- DyTbTl2S4 (space group P2/m): r²SCAN+rVV10 unit cell volume (8 atoms) 206.1 Å³
- NpTlF5 (space group Immm): r²SCAN+U unit-cell volume (Z = 2) 340.9 Å³
- Pd2TiZrSi4 (space group P4mm): BLYP cell volume 133.7 Å³, number of atoms in the cell 8
- C49 ZrSi2: rev-vdW-DF2 cell volume (12 atoms) 200.6 Å³